Computed values

- Ta4BTe5 in C2/m, No. 12: DFT-r2SCAN states at the Fermi level 0.27 per eV per atom